First-principles data

Compound  Theory  Remark  Result
TiN (001)/CoSi (001) stack  r2SCAN+rVV10  -  work of interfacial separation per unit area 1.98 J m-2; W_adh (upper limit 2 × metal surface energy) 1.98 J m-2; Young's contact angle 84 °; film–substrate separation 1.96 Å
MgF2 (110) [P42/mnm] on a Bi2GeTe4 (0001) [R-3m] substrate  r2SCAN+rVV10  -  interface separation energy 0.215 J m-2; shortest nearest-neighbor distance across the interface 2.95 Å; dipole potential step across the interface -0.0442 eV
LaTe (100) [Fm-3m] on a Sm2O2S (0001) [P-3m1] substrate  r2SCAN+rVV10  this method failed a lab check: work of separation  interface separation energy 0.787 J m-2
VB (010) [Cmcm] on a Zr9S2 (001) [I41/amd] substrate  r2SCAN+rVV10  -  interface separation energy 4.95 J m-2; shortest nearest-neighbor distance across the interface 2.52 Å; ΔΦ (VB relative to Zr9S2) -0.0331 eV
Cs2HgO2 (110) [I4/mmm] on a ZnO (11-20) [P63mc] substrate  r2SCAN+rVV10  -  interface separation energy 0.815 J m-2; shortest nearest-neighbor distance across the interface 1.92 Å; dipole potential step across the interface -2.33 eV